First-principles data

formula, space group, case, functional, highest power factor over relaxation time (300 K) [×10¹⁰ W/(m K² s)], highest power factor over relaxation time (600 K) [×10¹⁰ W/(m K² s)], highest power factor over relaxation time (900 K) [×10¹⁰ W/(m K² s)]
GaVO₄, Cmcm, holes, HSE06 with spin–orbit coupling, 7.3, 23, 35
Ga2SiS, I-42d, electrons, r2SCAN with spin–orbit coupling, 20, 68, 120